Computed values

- Ba2Cu7(AsO4)6 (P-1): r2SCAN+U with independent particles and r2SCAN+U's gap, at long wavelengths long-wave birefringence by independent particles 0.096, long-wave refractive index by independent particles 1.98